Computed values

Crystal  Symmetry  Case  Functional  Remark  Result
cubic ZrN(100)/rock-salt NaI(100) interface  -  -  r2SCAN+rVV10  this method failed a lab check: work of separation  work of separation 0.38 J/m²
cubic ZrV2O7  Pa-3, #205  -  r2SCAN with spin–orbit coupling  -  valence spin splitting 0.00 meV; valence spin splitting coefficient α 0.00 eV Å; conduction split off energy 0.001 eV; conduction spin splitting 0.00 meV; conduction spin splitting coefficient α 0.00 eV Å
MgCuVO4  Cmcm, #63  Hf replacing vanadium (Hf_V), site fraction 1/4  hybrid DFT (HSE06)  -  theoretical widest gap near the Fermi level 1.460 eV; theoretical gap between filled and empty levels 0.000 eV; net spin moment of the cell 1 μB; largest spin moment on one atom 0.399 μB
Nb12O29  C2/m, #12  -  DFT (r2SCAN)  has imaginary modes  most imaginary phonon frequency -70 cm-1
Nb3Sb(PO4)6  R3, #146  -  DFT (r2SCAN)  -  electron Frohlich coupling 6.86; mean longitudinal polar phonon 80 meV
Hf3Mn2Ir  P4/mmm, #123  -  DFT (r2SCAN)  -  nearest neighbours (Hf–Mn) 2.70 Å; nearest neighbours (Hf–Ir) 2.82 Å
SrGeP2  I-42d, #122  -  DFT (r2SCAN)  -  elastic constant (C11) 127 GPa; elastic constant (C12) 50.8 GPa; elastic constant (C13) 34.1 GPa; elastic constant (C33) 49.1 GPa; elastic constant (C44) 21.3 GPa; elastic constant (C66) 0.6 GPa
RhGeS  P21  -  DFT (r2SCAN)  -  mean electron mass 1.70 m_e
BaSeCl  Immm, #71  -  r2SCAN+rVV10  -  volume 33.3 Å³/atom
Sr4Sb2O  I4mm, #107  +2.4% (001) biaxial strain  PET-OMat-S+D3(BJ) (machine-learned potential)  -  volume 31.0 Å³/atom
CaIrBr6  C2/m, #12  -  r2SCAN+rVV10  -  energy above hull 96 meV/atom; cohesive energy 3.30 eV/atom; density 4.44 g/cm³; formation energy with spin-orbit coupling -0.972 eV/atom
Mg5Au3  I4/mcm, #140  -  DFT (r2SCAN)  -  permittivity at 633 nm (ε1) -24; permittivity at 633 nm (ε2) 12